Computed values

| formula | space group | theory | remark | bulk over shear modulus | longitudinal sound speed [km/s] | transverse sound speed [km/s] | mean sound speed [km/s] | Debye temperature [K] | minimum lattice thermal conductivity [W/(m K)] |
|---|---|---|---|---|---|---|---|---|---|
| Na2S5 | Pnma | DFT (r2SCAN) | - | 1.84 | 4.02 | 2.25 | 2.51 | 262 | 0.58 |
| Ag2AsSe3 | Imm2 | r²SCAN+rVV10 | metallic, and in good metals electrons carry most of the heat | 6.28 | 3.03 | 1.10 | 1.25 | 127 | 0.34 |
| ScCo4Ge6 | I-42m, #121 | DFT (r2SCAN) | metallic, and in good metals electrons carry most of the heat | 2.25 | 5.65 | 2.99 | 3.34 | 407 | 1.1 |
| CaCo4Ga8 | I4/mmm | DFT (r2SCAN) | metallic, and in good metals electrons carry most of the heat | 1.58 | 5.19 | 3.04 | 3.37 | 413 | 1.1 |
| Ba(O2)2 | C2, #5 | DFT (r2SCAN) | - | 2.28 | 3.80 | 2.00 | 2.24 | 267 | 0.70 |
| scheelite EuVO4 | - | DFT (r2SCAN) | - | 2.36 | 6.01 | 3.13 | 3.50 | 451 | 1.3 |
| AgRhS2 | R-3m, #166 | DFT (r2SCAN) | - | 3.89 | 4.73 | 2.07 | 2.34 | 259 | 0.69 |
| Y2RuIr3Si4 | P-4m2, #115 | DFT (r2SCAN) | metallic, and in good metals electrons carry most of the heat | 3.22 | 5.24 | 2.46 | 2.77 | 323 | 0.87 |
| CaNiSi | P4/nmm, #129 | DFT (r2SCAN) | metallic, and in good metals electrons carry most of the heat | 1.59 | 5.70 | 3.34 | 3.70 | 417 | 0.99 |
| Y6PdS4 | Cmcm, #63 | DFT (r2SCAN) | metallic, and in good metals electrons carry most of the heat | 1.87 | 5.37 | 3.00 | 3.34 | 350 | 0.79 |
| RbTb2Ag3Te5 | Cmcm, #63 | r²SCAN+rVV10 | - | 1.90 | 3.05 | 1.69 | 1.89 | 180 | 0.37 |
| Ba4CaCu2Fe4F28 | C2, #5 | r²SCAN+U | - | 2.43 | 3.91 | 2.02 | 2.26 | 279 | 0.76 |